Computed values

Within DFT-PBEsol, W₄Mo₂Ir₃Ag₃ [Pm, #6] is found to have a unit cell volume (Z = 1) of 181.8 Å³.